DFT results

Nb5Fe3 in C2/m by r2SCAN meta-GGA => total spin moment per formula unit 0.00 μB
Y4Co2Ni6SiGe7 in I-42m by optPBE-vdW (remark: another spin order may be lower) => total spin moment per formula unit 1.75 μB
Li3PO2S2 in Pc by r2SCAN+rVV10 => total spin moment per formula unit 0.00 μB
SnTaVS6 in P-31c by rev-vdW-DF2 (remark: another spin order may be lower) => total spin moment per formula unit 0.99 μB
BaWS4 in I4_1/a by r2SCAN meta-GGA => total spin moment per formula unit 0.00 μB
MnZn in P4/mmm by DFT (PBEsol) (remark: another spin order may be lower) => total spin moment per formula unit 2.81 μB
CaS2O7 in P2_1 by r2SCAN meta-GGA => total spin moment per formula unit 0.00 μB
Cd4SeS3 in I4/mmm by r2SCAN meta-GGA => total spin moment per formula unit 0.00 μB
UIrSi3 in I4mm by MS0 (remark: other calculations of this phase find no net moment) => total spin moment per formula unit 2.44 μB
CrMnSe4 in P2/m by rVV10 => total spin moment per formula unit 5.23 μB
A15 Ti3Pt by r2SCAN meta-GGA (remark: the magnetic order is undecided) => total spin moment per formula unit 0.5 μB
(SBr3)(BBr4) in R3m by r2SCAN+D4 => total spin moment per formula unit 0.00 μB